{"formula": "Cu2Li2KAs2", "sg": "R-3m", "xc": "DFT-r2SCAN", "energy above hull [meV/atom]": 0.0, "cohesive energy [eV/atom]": 3.03, "states at Fermi level [per eV per atom]": 0.16, "unenhanced Sommerfeld coefficient [mJ/(mol K²)]": 2.66, "density [g/cm³]": 4.15}
{"formula": "MnTiSc2Si2(0 0 1)", "sg": "P-4m2", "case": "14.1 Å thin film", "xc": "PBEsol+DMFT", "electronic heat capacity coefficient γ [mJ/(mol K²)]": 29.928}
{"formula": "Heusler GaVNi2", "xc": "DFT-r2SCAN", "energy above hull [meV/atom]": 15, "cohesive energy [eV/atom]": 4.51, "states at Fermi level [per eV per atom]": 0.71, "unenhanced Sommerfeld coefficient [mJ/(mol K²)]": 6.72, "density [g/cm³]": 8.36}
{"formula": "LaLiKTe4", "sg": "P4/nmm", "xc": "r²SCAN+rVV10", "energy above hull [meV/atom]": 14, "cohesive energy [eV/atom]": 3.66, "states at Fermi level [per eV per atom]": 0.29, "unenhanced Sommerfeld coefficient [mJ/(mol K²)]": 4.69, "density [g/cm³]": 5.31, "formation energy with spin-orbit coupling [eV/atom]": -1.258}
{"formula": "ordered Mg0.5Hg0.25Zn0.25S", "sg": "I-42m", "case": "element: Zn", "xc": "r²SCAN, harmonic, at constant volume", "harmonic heat capacity at 298 K by r2SCAN [J/(mol K)]": 44.8}
{"formula": "InMnLa2Se5", "sg": "Cmc2_1", "xc": "r²SCAN+rVV10", "energy above hull [meV/atom]": 75, "cohesive energy [eV/atom]": 4.71, "states at Fermi level [per eV per atom]": 0.04, "unenhanced Sommerfeld coefficient [mJ/(mol K²)]": 0.81, "density [g/cm³]": 6.19}
{"formula": "TaZr2HfN4", "sg": "P2/m", "xc": "DFT-r2SCAN", "energy above hull [meV/atom]": 115, "cohesive energy [eV/atom]": 7.30, "states at Fermi level [per eV per atom]": 0.34, "unenhanced Sommerfeld coefficient [mJ/(mol K²)]": 6.48, "density [g/cm³]": 10.76, "formation energy with spin-orbit coupling [eV/atom]": -1.693}
{"formula": "Zn6Au6Sc", "sg": "Immm", "xc": "DFT-r2SCAN", "energy above hull [meV/atom]": 14, "cohesive energy [eV/atom]": 2.92, "states at Fermi level [per eV per atom]": 0.34, "unenhanced Sommerfeld coefficient [mJ/(mol K²)]": 10.3, "density [g/cm³]": 12.71, "formation energy with spin-orbit coupling [eV/atom]": -0.358}
{"formula": "PtAgO3", "sg": "Fd-3m", "xc": "DFT-r2SCAN", "energy above hull [meV/atom]": 36, "cohesive energy [eV/atom]": 3.84, "states at Fermi level [per eV per atom]": 0.54, "unenhanced Sommerfeld coefficient [mJ/(mol K²)]": 6.40, "density [g/cm³]": 9.22, "formation energy with spin-orbit coupling [eV/atom]": -0.445}
{"formula": "FeAlSn", "sg": "I4mm", "case": "+2.25% biaxial strain in the (001) plane, other dimensions held", "xc": "PBEsol+DMFT", "electronic heat capacity coefficient γ [mJ/(mol K²)]": 39.42}
{"formula": "Ga3FeMg2(10-10)", "sg": "P6_3/mmc", "case": "4.5 Å thin film", "xc": "PBEsol+DMFT", "electronic heat capacity coefficient γ [mJ/(mol K²)]": 39.378}
{"formula": "Ba2ZnIn3", "sg": "Cm", "xc": "DFT-r2SCAN", "energy above hull [meV/atom]": 16, "cohesive energy [eV/atom]": 2.67, "states at Fermi level [per eV per atom]": 0.43, "unenhanced Sommerfeld coefficient [mJ/(mol K²)]": 6.06, "density [g/cm³]": 6.11}
{"formula": "Cu4Ni4Pd(0 0 1)", "sg": "I4/mmm", "case": "5.3 Å thin film", "xc": "PBEsol+DMFT", "electronic heat capacity coefficient γ [mJ/(mol K²)]": 276.66}
{"formula": "InBeHgNaTe4", "sg": "I-4", "xc": "a learned potential, harmonic, on a structure that the potential relaxed and DFT didn't", "ratio of the lowest phonon gap's upper edge to its lower (1 if there is no gap) by a learned potential": 1.14, "zero-point energy by a learned potential [meV per atom]": 27.5, "vibrational entropy at 298 K by a learned potential [J/(mol K)]": 337.6}
{"formula": "Y2SrSe4", "sg": "Cmcm", "xc": "r²SCAN+rVV10", "isochoric heat capacity (50 K) [J/(mol K)]": 67.9, "isochoric heat capacity (100 K) [J/(mol K)]": 128.1, "isochoric heat capacity (200 K) [J/(mol K)]": 160.3, "isochoric heat capacity (298 K) [J/(mol K)]": 168.0, "isochoric heat capacity (600 K) [J/(mol K)]": 172.9, "isochoric heat capacity (1000 K) [J/(mol K)]": 174.3}
{"formula": "In3AgY6", "sg": "P2_1/m", "xc": "DFT-r2SCAN", "energy above hull [meV/atom]": 85, "cohesive energy [eV/atom]": 3.90, "states at Fermi level [per eV per atom]": 0.71, "unenhanced Sommerfeld coefficient [mJ/(mol K²)]": 16.8, "density [g/cm³]": 5.99}
{"formula": "CuSc6Se2", "sg": "P-62m", "xc": "DFT-r2SCAN", "energy above hull [meV/atom]": 82, "cohesive energy [eV/atom]": 4.48, "states at Fermi level [per eV per atom]": 0.95, "unenhanced Sommerfeld coefficient [mJ/(mol K²)]": 20.07, "density [g/cm³]": 4.56}
{"formula": "Zn2MgSc2", "sg": "P4/mbm", "xc": "DFT-r2SCAN", "energy above hull [meV/atom]": 16, "cohesive energy [eV/atom]": 2.85, "states at Fermi level [per eV per atom]": 0.59, "unenhanced Sommerfeld coefficient [mJ/(mol K²)]": 7.00, "density [g/cm³]": 4.15}
{"formula": "Zn2NiSr", "sg": "R-3m", "xc": "DFT-r2SCAN", "energy above hull [meV/atom]": 26, "cohesive energy [eV/atom]": 2.57, "states at Fermi level [per eV per atom]": 0.51, "unenhanced Sommerfeld coefficient [mJ/(mol K²)]": 4.80, "density [g/cm³]": 5.55}
{"formula": "Ba2Ag7Zn2", "sg": "C2/m", "xc": "DFT-r2SCAN", "energy above hull [meV/atom]": 83, "cohesive energy [eV/atom]": 2.59, "states at Fermi level [per eV per atom]": 0.46, "unenhanced Sommerfeld coefficient [mJ/(mol K²)]": 12.0, "density [g/cm³]": 7.30}
{"formula": "ScLaAs", "sg": "P4/nmm", "xc": "r²SCAN+rVV10", "energy above hull [meV/atom]": 33, "cohesive energy [eV/atom]": 5.03, "states at Fermi level [per eV per atom]": 0.45, "unenhanced Sommerfeld coefficient [mJ/(mol K²)]": 3.15, "density [g/cm³]": 5.78}
{"formula": "CuAgO2", "sg": "P2/m", "xc": "r²SCAN+U", "energy above hull [meV/atom]": 18, "states at Fermi level [per eV per atom]": 0.34, "unenhanced Sommerfeld coefficient [mJ/(mol K²)]": 3.24, "density [g/cm³]": 6.68}
{"formula": "BiInNi2Zr2", "sg": "I-42d", "xc": "DFT-r2SCAN", "isochoric heat capacity (50 K) [J/(mol K)]": 40.2, "isochoric heat capacity (100 K) [J/(mol K)]": 96.6, "isochoric heat capacity (200 K) [J/(mol K)]": 132.6, "isochoric heat capacity (298 K) [J/(mol K)]": 141.6, "isochoric heat capacity (600 K) [J/(mol K)]": 147.6, "isochoric heat capacity (1000 K) [J/(mol K)]": 148.8}
{"formula": "In3AuSr3", "sg": "C2/m", "xc": "DFT-r2SCAN", "energy above hull [meV/atom]": 54, "cohesive energy [eV/atom]": 2.89, "states at Fermi level [per eV per atom]": 0.62, "unenhanced Sommerfeld coefficient [mJ/(mol K²)]": 10.29, "density [g/cm³]": 5.99, "formation energy with spin-orbit coupling [eV/atom]": -0.616}
{"formula": "Ga2Pd2TiMg", "sg": "P-3m1", "xc": "DFT-r2SCAN", "energy above hull [meV/atom]": 59, "cohesive energy [eV/atom]": 3.97, "states at Fermi level [per eV per atom]": 0.60, "unenhanced Sommerfeld coefficient [mJ/(mol K²)]": 8.46, "density [g/cm³]": 7.38}
{"formula": "ScZrNi2", "sg": "Fm-3m", "case": "(110) surface, 4.5 Å film", "xc": "PBEsol+DMFT", "electronic heat capacity coefficient γ [mJ/(mol K²)]": 7.964}
{"formula": "Mg4CsAs3", "sg": "P4/mmm", "xc": "PET-OMAD-S (machine-learned potential)", "entropy at 298.15 K [J/(mol K)]": 283.60}
{"formula": "Y8PtAs3Se4", "sg": "R-3m", "xc": "DFT-r2SCAN", "energy above hull [meV/atom]": 31, "cohesive energy [eV/atom]": 5.47, "states at Fermi level [per eV per atom]": 0.51, "unenhanced Sommerfeld coefficient [mJ/(mol K²)]": 19.4, "density [g/cm³]": 6.14, "formation energy with spin-orbit coupling [eV/atom]": -1.885}
{"formula": "LiSc4Ge4", "sg": "Pnma", "xc": "r²SCAN, harmonic, at constant volume", "harmonic heat capacity at 298 K by r2SCAN [J/(mol K)]": 207.0}
{"formula": "BaZnCl4", "sg": "Pnna", "xc": "r²SCAN+rVV10", "vibrational entropy (50 K) [J/(mol K)]": 40.2, "vibrational entropy (100 K) [J/(mol K)]": 97.8, "vibrational entropy (200 K) [J/(mol K)]": 181.8, "vibrational entropy (298 K) [J/(mol K)]": 236.4, "vibrational entropy (600 K) [J/(mol K)]": 338.4, "vibrational entropy (1000 K) [J/(mol K)]": 414.0}
{"formula": "ordered Ta0.75Nb0.25As", "sg": "C2", "xc": "DFT-r2SCAN", "mean linear thermal expansion coefficient at 300 K [10⁻⁶/K]": 6.117, "mean Grüneisen parameter at 300 K": 1.522, "heat capacity at constant pressure at 300 K [J/(mol K)]": 46.64, "entropy at 298.15 K [J/(mol K)]": 59.46}
{"formula": "a-Sb0.05Te0.22S0.73", "xc": "r²SCAN+rVV10", "remark": "a learned potential made the glass", "vibrational entropy at 300 K [k_B per atom]": 4.47, "zero-point energy [meV/atom]": 35.1}